Calculated properties

compound & space group & theory & cell volume V [Å³] & number of formula units Z \\
\hline
Y2Rh5B2Sb & P4/mbm & r2SCAN meta-GGA & 296.8 & 2 \\